Calculated properties

r2SCAN run on Mg₃Ag₂Zn₇ [R3̄m, #166] finished: Drude plasma energy ħΩ_p = 5.34 eV, rms Fermi velocity ⟨v_F²⟩^(1/2) = 9.37 ×10⁵ m/s, product of resistivity and mean free path = 17.4 ×10⁻¹⁶ Ω m², minimum plasma energy ħω_p = 4.93 eV, largest intraband plasma frequency = 6.06 eV, ρλ along the most favorable axis = 14.0 ×10⁻¹⁶ Ω m²
r2SCAN run on FeIr₂ [I4₁/amd, #141] finished: E_form = -0.09 eV/atom
r2SCAN run on ZnSn(BO₃)₂ [R3̄, #148] finished: electric field gradient (EFG) Vzz at boron nuclei = 2.78 ×10²¹ V/m², B-site field-gradient asymmetry parameter = 0.00, magnitude of the B quadrupole coupling constant = 2.73 MHz, frequency of the uppermost B NQR line = 1.36 MHz, electric field gradient (EFG) Vzz at oxygen nuclei = -8.81 ×10²¹ V/m², O-site field-gradient asymmetry parameter = 0.52
Eliashberg theory (on r2SCAN's linear response, with PBEsol's spin-orbit correction) run on Ta₃SiN [Cmcm, #63] finished: electronic heat capacity coefficient calculated with r2SCAN, after any correction for spin-orbit interaction = 5.64 mJ/(mol K²), r2SCAN superconducting critical temperature from the anisotropic Eliashberg equations with any spin–orbit coupling (SOC) correction applied = 2.2 K, electron-phonon coupling parameter λel-ph = 0.55, superconducting transition temperature from isotropic Eliashberg theory = 2.2 K, relative spread of the superconducting gap over the Fermi surface (r2SCAN, with any SOC correction) = 39 %, London penetration depth λL in the clean limit = 71 nm
r2SCAN run on RhCuZnIn [F-43m] finished: wavelength at the reflectance minimum = 440 nm, reflectivity at the bottom of the spectral dip = 28 %
r2SCAN run on Mn3InC [Pm-3m] finished: direction-averaged coefficient of linear thermal expansion (CLTE) at 300 K = 10.3 ppm/°C, mean coefficient of linear thermal expansion from 300 to 1000 K = 11.3 ppm/°C, full-QHA average linear expansion coefficient α at 300 K = 10.7 ppm/°C, electronic contribution to the CTE = -0.1 ppm/°C, thermodynamic Gruneisen parameter (300 K) = 1.28, thermal pressure coefficient γV at 300 K = 3.4 MPa/K
r2SCAN+rVV10 run on K2LaCl5 [Pnma] finished: electric field gradient (EFG) Vzz at potassium nuclei = 0.91 ×10²¹ V/m², K-site field-gradient asymmetry parameter = 0.89, magnitude of the K quadrupole coupling constant = 1.32 MHz, frequency of the uppermost K NQR line = 0.742 MHz, electric field gradient (EFG) Vzz at lanthanum nuclei = -6.47 ×10²¹ V/m², La-site field-gradient asymmetry parameter = 0.79
r2SCAN run on ZrMnGe [P4/nmm, #129] finished: electric field gradient (EFG) Vzz at zirconium nuclei = -3.18 ×10²¹ V/m², Zr-site field-gradient asymmetry parameter = 0.00, magnitude of the Zr quadrupole coupling constant = 13.5 MHz, frequency of the uppermost Zr NQR line = 4.06 MHz, electric field gradient (EFG) Vzz at manganese nuclei = -0.46 ×10²¹ V/m², Mn-site field-gradient asymmetry parameter = 0.00